Computed values

Compound & Symmetry & Functional & Result \\
\hline
cubic BaS (100)/orthorhombic GeAsSe (001) stack & - & r2SCAN+rVV10 & interface separation energy 0.35 J m⁻²; shortest interfacial contact distance 3.29 Å; interfacial dipole shift -0.53 eV \\
Mg2ZnS3 & No. 36 & r2SCAN, from the elastic constants & longitudinal elastic wave velocity of the polycrystalline aggregate 6.02 km s⁻¹; vt (polycrystal) 3.00 km s⁻¹; ΘD (elastic) 359 K \\
Ni3O4 & No. 12 & r2SCAN+U & K/μ 1.97; longitudinal wave speed cL 6.89 km s⁻¹; transverse speed of sound 3.79 km s⁻¹; average sound velocity 4.22 km s⁻¹; Debye temperature θD 587 K; minimum lattice thermal conductivity κ_min 1.8 W/m·K \\
Na4WO5 & No. 2 & HSE06 hybrid DFT & computed band-gap energy 5.04 eV \\